DFT-LDA gives orthorhombic diantimony trisulfide a lowest Γ-point phonon frequency excluding acoustic modes (imaginary reported as negative) of 27.74 cm^-1.
AM05 predicts that RbAlSi (P-6m2, hexagonal) has a lowest Γ-point phonon frequency excluding acoustic modes (imaginary reported as negative) of 81.65 cm^-1.